First-principles data

MgNi2-type ThMg2 by r2SCAN meta-GGA => ε_1 at 633 nm -20, imaginary permittivity ε″ at 633 nm 25
Y3Sc2Al3 [Immm] by r2SCAN meta-GGA => ε_1 at 633 nm 2.8, imaginary permittivity ε″ at 633 nm 25
LaY4Sb5 [Immm] by r2SCAN+rVV10 => ε_1 at 633 nm 8.8, imaginary permittivity ε″ at 633 nm 11
NiIr2Pt [Pmm2] by r2SCAN meta-GGA => ε_1 at 633 nm -26, imaginary permittivity ε″ at 633 nm 34
CaIrPtGe2 [I-4m2] by r2SCAN meta-GGA => ε_1 at 633 nm -0.21, imaginary permittivity ε″ at 633 nm 18
Ba2Pt5Ga4 [Fmmm] by r2SCAN meta-GGA => ε_1 at 633 nm -6.3, imaginary permittivity ε″ at 633 nm 11
Sc8C5 [C2/m] by r2SCAN meta-GGA => ε_1 at 633 nm 4.3, imaginary permittivity ε″ at 633 nm 12
La2Pd2SnP [P-6m2] by r2SCAN meta-GGA => ε_1 at 633 nm 4.2, imaginary permittivity ε″ at 633 nm 13
BaNiGa [C2/m] by r2SCAN+rVV10 => ε_1 at 633 nm -3.0, imaginary permittivity ε″ at 633 nm 13
Pt2Zn3 [C2/m] by r2SCAN meta-GGA => ε_1 at 633 nm -3.8, imaginary permittivity ε″ at 633 nm 13
V2MnAl [Immm] by r2SCAN meta-GGA => ε_1 at 633 nm 12, imaginary permittivity ε″ at 633 nm 28
CaZn2Ga3 [P6/mmm] by r2SCAN meta-GGA => ε_1 at 633 nm -5.7, imaginary permittivity ε″ at 633 nm 20